First-principles data

Task: estimate the r²SCAN with HSE06 band edges result for a-HfO2 with a BeRu overlayer (remark: a learned potential made the glass; doubtful).
Answer: p-SBH 3.71 eV

Task: estimate the r²SCAN with HSE06 band edges result for a-Al2O3 with a crystalline Ta3ScN4 overlayer, with 7 interfacial O atoms per nm² (remark: a learned potential made the glass; doubtful).
Answer: p-SBH 3.173 eV

Task: estimate the r²SCAN with HSE06 band edges result for Co3Sc on amorphous HfO2 (remark: a learned potential made the glass; doubtful).
Answer: p-SBH 4.19 eV

Task: estimate the r²SCAN with HSE06 band edges result for a-HfO2 with a crystalline NbTiN2 overlayer, with 4.5 interfacial O atoms per nm² (remark: a learned potential made the glass; doubtful).
Answer: p-SBH 3.279 eV

Task: estimate the r²SCAN with HSE06 band edges result for a-HfSiO4 with a MgPt overlayer (remark: a learned potential made the glass; doubtful).
Answer: p-SBH 4.957 eV

Task: estimate the r²SCAN with HSE06 band edges result for a-Al2O3 with a crystalline Ta3Al overlayer (remark: a learned potential made the glass; doubtful).
Answer: p-SBH 4.454 eV

Task: estimate the r²SCAN with hybrid band edges result for an a-Ta0.7Sm0.3O2.2 gate dielectric on 4H-SiC (remark: a learned potential made the glass; 4f levels left out).
Answer: VBO (4H-SiC − Ta0.7Sm0.3O2.2) 2.277 eV

Q: What does r²SCAN with HSE06 band edges give for a-Al2O3 with a Bi3Ta overlayer (remark: a learned potential made the glass; doubtful)?
A: The p-SBH is 3.871 eV.

Q: What does r²SCAN with HSE06 band edges give for BaHf on amorphous HfO2 (remark: a learned potential made the glass; doubtful)?
A: The p-SBH is 4.50 eV.

Q: What does r²SCAN+rVV10 with HSE06 band edges give for 1L BiOCl contacted by Au(111) (remark: this method failed a lab check: a barrier's change between two contacts, against spectra)?
A: The p-SBH is 3.40 eV.

Q: What does r²SCAN with HSE06 band edges give for a-SiO2 with a BiGa overlayer (remark: a learned potential made the glass; doubtful)?
A: The p-SBH is 5.026 eV.

Task: estimate the r²SCAN with HSE06 band edges result for a-ZrO2 with a crystalline TaAlN2 overlayer, with 2 interfacial O atoms per nm² (remark: a learned potential made the glass; doubtful).
Answer: p-SBH 3.941 eV

Q: What does r²SCAN with HSE06 band edges give for crystalline Mo3Al on amorphous HfSiO4 with 2 O/nm² between them (remark: a learned potential made the glass; doubtful)?
A: The p-SBH is 4.229 eV.

Q: What does r²SCAN with HSE06 band edges give for a-Al2O3 with a crystalline Cr3Pt overlayer, with 7 interfacial O atoms per nm² (remark: a learned potential made the glass; doubtful)?
A: The p-SBH is 2.703 eV.

Q: What does r²SCAN with HSE06 band edges give for crystalline Ru3Pt on amorphous ZrO2 with 2 O/nm² between them (remark: a learned potential made the glass; doubtful)?
A: The p-SBH is 2.808 eV.

Q: What does r²SCAN with HSE06 band edges give for Mo3Co on amorphous Al2O3 (remark: a learned potential made the glass; doubtful)?
A: The p-SBH is 4.285 eV.